Simulation summary

Compound	Space group	Theory	Result
BiKFr2H2F4	#139	r²SCAN+D4	unit cell volume 443.7 Å³; number of formula units Z 2
strontium ruthenium hydride Sr2RuH6	#225	SevenNet-l3i5 (machine-learned potential)	volume of the conventional unit cell 445.0 Å³; number of atoms in the cell 36
NiTiTe4	P21/m	r²SCAN+rVV10	cell volume V (12 atoms) 307.3 Å³; volume per atom 25.61 Å³
In4NSb3	Pmm2	r2SCAN	unit cell volume (Z = 1) 232.6 Å³
FeRh2Zn intermetallic	#225	r2SCAN	volume of the unit cell (Z = 4) 212.0 Å³
ScPO4	#180	r2SCAN	unit cell volume 321.1 Å³; number of formula units Z 3
VTaRh6 intermetallic	#123	HSEsol	volume of the conventional unit cell 107.6 Å³; number of formula units Z 1
magnesium zinc molybdenum oxide MgZnMo2O8	#3	LDA	unit cell volume (12 atoms) 126.4 Å³